At the MACE-MPA-0 (machine-learned potential) level, manganese rhodium cobalt silicide (MnRhCoSi) (F-43m, No. 216) (biaxially strained by -1% in the (001) plane) shows an energy relative to the unstrained structure of 1.299 meV atom⁻¹ and an average in-plane stress (tensile positive) of -1.617 GPa.